{"formula": "Tb3WO6(BO3)", "sg": "P63", "xc": "HSE06", "remark": "4f levels left out", "theoretical band gap [eV]": 4.9}
{"formula": "MgSe0.875S0.125/Al0.125In0.875P, strained to Al0.125In0.875P (110)", "xc": "HSE06 + spin-orbit coupling", "hole barrier from the first layer into the second [eV]": -1.377, "theoretical first layer's gap [eV]": 3.589, "theoretical second layer's gap [eV]": 1.665}